Task: estimate the r2SCANh result for PtGeP2 (space group Pbcn).
Answer: volume of the unit cell (32 atoms) 540.5 Å³ and volume per atom 16.89 Å³